Calculated properties

Within DFT-PBEsol, Lu2N (P-3m1) is found to have a unit-cell volume of 54.85 Å³, a number of formula units Z of 1 and a volume per atom of 18.28 Å³.

GaY$_{3}$Sc$_{6}$N$_{10}$ (No. 38) was studied in PET-MAD-S 1.6 (machine-learned potential), where its unit-cell volume equals 493.8 Å³ and its number of formula units Z equals 2.

Al3BP4 (Pmm2) was studied in SevenNet-0 (machine-learned potential), where its unit-cell volume (Z = 1) equals 146.6 Å³ and its volume per atom equals 18.32 Å³.

Within r2SCAN+D3(BJ)-ATM, ZrTe$_{2}$Se (No. 11) is found to have a unit-cell volume (Z = 2) of 222.0 Å³.